Computed values

At the r2SCAN ΔSCF with a full core hole level, the Si–O–Si(O) dimer terminated by H3C on the left and CH3 on the right shows a left-atom Si 2p BE shift of 1.17 eV and a Si 2p chemical shift for the right-hand atom of 1.69 eV.